{"formula": "ScWN3", "sg": "R3c, rhombohedral", "case": "interstitial W", "xc": "r²SCAN with HSE06 band edges", "remark": "further charges may be stable", "zero phonon line (hole capture at charge +4) [eV]": 1.62, "relaxation energy (hole capture at charge +4) [eV]": 0.56, "mean phonon energy (hole capture at charge +4) [meV]": 58, "lower bound on the Huang Rhys factor (hole capture at charge +4)": 9.8, "emission peak if radiative (hole capture at charge +4) [eV]": 1.05}
{"formula": "chalcopyrite In0.5Ga0.5As", "case": "Ni atom occupying a Ga lattice site", "xc": "r²SCAN+rVV10 with HSE06 band edges", "zero phonon line (electron capture at charge 0) [eV]": 0.43, "relaxation energy (electron capture at charge 0) [eV]": 0.16, "mean phonon energy (electron capture at charge 0) [meV]": 19, "lower bound on the Huang Rhys factor (electron capture at charge 0)": 8.4, "classical barrier to nonradiative capture (electron capture at charge 0) [eV]": 0.12, "emission peak if radiative (electron capture at charge 0) [eV]": 0.28}
{"formula": "Tm3B5O12", "sg": "Pmna, orthorhombic", "case": "Be atom occupying a B lattice site, atomic position 8i: 0.2, 0.47, 0.15", "xc": "r²SCAN with HSE06 band edges", "remark": "further charges may be stable", "zero phonon line (electron capture at charge 0) [eV]": 5.67, "relaxation energy (electron capture at charge 0) [eV]": 1.30, "mean phonon energy (electron capture at charge 0) [meV]": 84, "lower bound on the Huang Rhys factor (electron capture at charge 0)": 15.5, "classical barrier to nonradiative capture (electron capture at charge 0) [eV]": 3.68, "emission peak if radiative (electron capture at charge 0) [eV]": 4.37}
{"formula": "stibnite Sb2S3", "sg": "Pnma", "case": "Sb on S's site, site 4c at 0.38 0.25 0.56", "xc": "r²SCAN+rVV10 with HSE06 band edges", "zero phonon line (electron capture at charge 0) [eV]": 0.99, "relaxation energy (electron capture at charge 0) [eV]": 0.39, "mean phonon energy (electron capture at charge 0) [meV]": 21, "lower bound on the Huang Rhys factor (electron capture at charge 0)": 18.6, "classical barrier to nonradiative capture (electron capture at charge 0) [eV]": 0.23, "emission peak if radiative (electron capture at charge 0) [eV]": 0.60}
{"formula": "apatite-type Ba5V3O12F", "case": "Pm atom occupying a Ba lattice site, 4f site at (1/3, 2/3, 0.0)", "xc": "r²SCAN with HSE06 band edges", "remark": "further charges may be stable", "zero phonon line (hole capture at charge 0) [eV]": 4.75, "relaxation energy (hole capture at charge 0) [eV]": 0.45, "mean phonon energy (hole capture at charge 0) [meV]": 75, "lower bound on the Huang Rhys factor (hole capture at charge 0)": 5.9, "emission peak if radiative (hole capture at charge 0) [eV]": 4.31}
{"formula": "Sr5Ga6O14", "sg": "P21/c", "case": "Co on Ga's site, site 4e at 0.1 0.73 0.74", "xc": "r²SCAN with HSE06 band edges", "zero phonon line (electron capture at charge +1) [eV]": 3.10, "relaxation energy (electron capture at charge +1) [eV]": 1.03, "mean phonon energy (electron capture at charge +1) [meV]": 68, "lower bound on the Huang Rhys factor (electron capture at charge +1)": 15.2, "emission peak if radiative (electron capture at charge +1) [eV]": 2.06}
{"formula": "Ga2GeO5", "sg": "Pnnm, orthorhombic", "case": "O monovacancy, at (x, y, z) = (0.07, 0.14, 0), Wyckoff 4g", "xc": "r²SCAN with HSE06 band edges", "remark": "further charges may be stable; The perfect crystal gains by a distortion that a defect or a carrier set off in another calculation, so it is probably unstable at 0 K, and these numbers are for the undistorted form", "zero phonon line (hole capture at charge 0) [eV]": 3.16, "relaxation energy (hole capture at charge 0) [eV]": 1.42, "mean phonon energy (hole capture at charge 0) [meV]": 47, "lower bound on the Huang Rhys factor (hole capture at charge 0)": 30.2, "classical barrier to nonradiative capture (hole capture at charge 0) [eV]": 0.53, "emission peak if radiative (hole capture at charge 0) [eV]": 1.74}
{"formula": "Ag3BiO3", "sg": "I4_1, tetragonal", "case": "Co atom occupying a Bi lattice site, site multiplicity 8, Wyckoff letter b, coordinates 0.1, 0.78, 0.63", "xc": "r²SCAN with HSE06 band edges", "remark": "further charges may be stable", "zero phonon line (hole capture at charge -1) [eV]": 1.38, "relaxation energy (hole capture at charge -1) [eV]": 0.41, "mean phonon energy (hole capture at charge -1) [meV]": 51, "lower bound on the Huang Rhys factor (hole capture at charge -1)": 8.0, "classical barrier to nonradiative capture (hole capture at charge -1) [eV]": 0.58, "emission peak if radiative (hole capture at charge -1) [eV]": 0.97}
{"formula": "strontium tellurate", "sg": "Pbcn, orthorhombic", "case": "Li atom occupying a Sr lattice site", "xc": "r²SCAN with HSE06 band edges", "zero phonon line (electron capture at charge 0) [eV]": 2.48, "relaxation energy (electron capture at charge 0) [eV]": 1.45, "mean phonon energy (electron capture at charge 0) [meV]": 55, "lower bound on the Huang Rhys factor (electron capture at charge 0)": 26.1, "classical barrier to nonradiative capture (electron capture at charge 0) [eV]": 0.19, "emission peak if radiative (electron capture at charge 0) [eV]": 1.04}
{"formula": "dysprosium oxide", "sg": "Ia-3, cubic", "case": "Dy monovacancy, Wyckoff position 8a (0, 0, 0)", "xc": "r²SCAN with HSE06 band edges", "zero phonon line (electron capture at charge -2) [eV]": 3.55, "relaxation energy (electron capture at charge -2) [eV]": 1.14, "mean phonon energy (electron capture at charge -2) [meV]": 45, "lower bound on the Huang Rhys factor (electron capture at charge -2)": 25.1, "classical barrier to nonradiative capture (electron capture at charge -2) [eV]": 1.28, "emission peak if radiative (electron capture at charge -2) [eV]": 2.41}
{"formula": "lithium hexafluoroantimonate", "sg": "R-3, rhombohedral", "case": "W atom occupying a Sb lattice site", "xc": "r²SCAN with HSE06 band edges", "remark": "further charges may be stable", "zero phonon line (hole capture at charge 0) [eV]": 5.19, "relaxation energy (hole capture at charge 0) [eV]": 1.50, "mean phonon energy (hole capture at charge 0) [meV]": 77, "lower bound on the Huang Rhys factor (hole capture at charge 0)": 19.5, "emission peak if radiative (hole capture at charge 0) [eV]": 3.69}
{"formula": "1T-SnSe2", "sg": "P-3m1", "case": "Se vacancy", "xc": "r²SCAN+rVV10 with HSE06 band edges", "remark": "further charges may be stable", "zero phonon line (hole capture at charge +1) [eV]": 0.81, "relaxation energy (hole capture at charge +1) [eV]": 0.29, "mean phonon energy (hole capture at charge +1) [meV]": 16, "lower bound on the Huang Rhys factor (hole capture at charge +1)": 17.6, "classical barrier to nonradiative capture (hole capture at charge +1) [eV]": 0.24, "emission peak if radiative (hole capture at charge +1) [eV]": 0.53}
{"formula": "Cu2CdSiSe4", "sg": "Pmn21", "case": "P on Si's site", "xc": "r²SCAN with HSE06 band edges", "zero phonon line (hole capture at charge 0) [eV]": 1.04, "relaxation energy (hole capture at charge 0) [eV]": 0.22, "mean phonon energy (hole capture at charge 0) [meV]": 18, "lower bound on the Huang Rhys factor (hole capture at charge 0)": 12.1, "classical barrier to nonradiative capture (hole capture at charge 0) [eV]": 0.74, "emission peak if radiative (hole capture at charge 0) [eV]": 0.81}
{"formula": "periclase (magnesium oxide)", "case": "O monovacancy", "xc": "hybrid DFT (HSE06)", "remark": "further charges may be stable", "zero phonon line (hole capture at charge 0) [eV]": 3.77, "relaxation energy (hole capture at charge 0) [eV]": 1.23, "mean phonon energy (hole capture at charge 0) [meV]": 69, "lower bound on the Huang Rhys factor (hole capture at charge 0)": 17.9, "classical barrier to nonradiative capture (hole capture at charge 0) [eV]": 1.31, "emission peak if radiative (hole capture at charge 0) [eV]": 2.54}
{"formula": "TlTaS3", "sg": "Pnma, orthorhombic", "case": "antisite S on the Tl sublattice", "xc": "r²SCAN with HSE06 band edges", "remark": "further charges may be stable", "zero phonon line (electron capture at charge +2) [eV]": 0.67, "relaxation energy (electron capture at charge +2) [eV]": 0.35, "mean phonon energy (electron capture at charge +2) [meV]": 31, "lower bound on the Huang Rhys factor (electron capture at charge +2)": 11.4, "classical barrier to nonradiative capture (electron capture at charge +2) [eV]": 0.07}
{"formula": "ordered AlAs0.5P0.5", "sg": "P-4m2, tetragonal", "case": "Ni atom occupying an Al lattice site", "xc": "r²SCAN with HSE06 band edges", "zero phonon line (electron capture at charge 0) [eV]": 0.98, "relaxation energy (electron capture at charge 0) [eV]": 0.22, "mean phonon energy (electron capture at charge 0) [meV]": 36, "lower bound on the Huang Rhys factor (electron capture at charge 0)": 6.2, "classical barrier to nonradiative capture (electron capture at charge 0) [eV]": 0.64, "emission peak if radiative (electron capture at charge 0) [eV]": 0.76}
{"formula": "CaZrSi2O7", "sg": "C2, monoclinic", "case": "La atom occupying a Ca lattice site", "xc": "r²SCAN with HSE06 band edges", "remark": "further charges may be stable", "zero phonon line (hole capture at charge 0) [eV]": 5.12, "relaxation energy (hole capture at charge 0) [eV]": 1.20, "mean phonon energy (hole capture at charge 0) [meV]": 81, "lower bound on the Huang Rhys factor (hole capture at charge 0)": 14.9, "classical barrier to nonradiative capture (hole capture at charge 0) [eV]": 3.22, "emission peak if radiative (hole capture at charge 0) [eV]": 3.93}
{"formula": "tetragonal zirconia", "case": "As atom occupying an O lattice site", "xc": "r²SCAN with HSE06 band edges", "remark": "further charges may be stable", "zero phonon line (hole capture at charge -1) [eV]": 3.17, "mean phonon energy (hole capture at charge -1) [meV]": 52, "emission peak if radiative (hole capture at charge -1) [eV]": 2.19, "emission width at 300 K (hole capture at charge -1) [eV]": 0.61}
{"formula": "BaLa2PtO5", "sg": "P4/mbm", "case": "Zr on La's site", "xc": "r²SCAN with HSE06 band edges", "remark": "further charges may be stable", "zero phonon line (hole capture at charge -1) [eV]": 2.68, "relaxation energy (hole capture at charge -1) [eV]": 1.33, "mean phonon energy (hole capture at charge -1) [meV]": 40, "lower bound on the Huang Rhys factor (hole capture at charge -1)": 33.1, "classical barrier to nonradiative capture (hole capture at charge -1) [eV]": 0.35, "emission peak if radiative (hole capture at charge -1) [eV]": 1.35}
{"formula": "Zn2GaPN4", "sg": "I-4, tetragonal", "case": "Eu atom occupying a Zn lattice site, 2c position, (x, y, z) = (0, 0.5, 0.25)", "xc": "r²SCAN with HSE06 band edges", "zero phonon line (electron capture at charge +1) [eV]": 2.00, "relaxation energy (electron capture at charge +1) [eV]": 0.38, "mean phonon energy (electron capture at charge +1) [meV]": 81, "lower bound on the Huang Rhys factor (electron capture at charge +1)": 4.7, "emission peak if radiative (electron capture at charge +1) [eV]": 1.62}
{"formula": "Na3Sn2ClF6", "sg": "R-3c, rhombohedral", "case": "Na monovacancy, 12c position, (x, y, z) = (0, 0, 0.18)", "xc": "r²SCAN with HSE06 band edges", "zero phonon line (electron capture at charge 0) [eV]": 2.57, "relaxation energy (electron capture at charge 0) [eV]": 1.73, "mean phonon energy (electron capture at charge 0) [meV]": 35, "lower bound on the Huang Rhys factor (electron capture at charge 0)": 50.0, "classical barrier to nonradiative capture (electron capture at charge 0) [eV]": 0.10, "emission peak if radiative (electron capture at charge 0) [eV]": 0.83}
{"formula": "β-Si3N4", "sg": "P63/m", "case": "N on Si's site", "xc": "hybrid DFT (HSE06)", "zero phonon line (hole capture at charge -2) [eV]": 3.02, "relaxation energy (hole capture at charge -2) [eV]": 1.18, "emission peak if radiative (hole capture at charge -2) [eV]": 1.84, "emission width at 300 K (hole capture at charge -2) [eV]": 0.80}
{"formula": "Ag2ZnSiS4", "sg": "Pc", "case": "S vacancy, site 2a at 0.82 0.34 0.72", "xc": "r²SCAN with HSE06 band edges", "remark": "further charges may be stable", "zero phonon line (electron capture at charge +2) [eV]": 1.67, "relaxation energy (electron capture at charge +2) [eV]": 0.53, "mean phonon energy (electron capture at charge +2) [meV]": 35, "lower bound on the Huang Rhys factor (electron capture at charge +2)": 15.0, "classical barrier to nonradiative capture (electron capture at charge +2) [eV]": 0.61, "emission peak if radiative (electron capture at charge +2) [eV]": 1.14}
{"formula": "Bi3ScO6", "sg": "R-3, rhombohedral", "case": "antisite Bi on the Sc sublattice, Wyckoff position 3a (0, 0, 0)", "xc": "r²SCAN with HSE06 band edges", "remark": "further charges may be stable", "zero phonon line (electron capture at charge +2) [eV]": 2.07, "relaxation energy (electron capture at charge +2) [eV]": 1.07, "mean phonon energy (electron capture at charge +2) [meV]": 60, "lower bound on the Huang Rhys factor (electron capture at charge +2)": 17.8}